AlRh₄ (space group I4/m), (110)-oriented surface, t_film = 4.2 Å by PBEsol+DMFT => theoretical band gap 0.00 eV
Au₂BaS₄Si (space group I222) by hybrid DFT (HSE06) => theoretical lowest direct bandgap 2.31 eV
Cl₁₈KLuTa₆ (space group R3) by DFT (r2SCAN) => magnitude of CQ(Lu) 114 MHz, highest nuclear quadrupole resonance frequency of lutetium 24.4 MHz
AlLa₃S₇Zn (space group P6₃) by DFT (r2SCAN) => mean longitudinal optical phonon energy 33 meV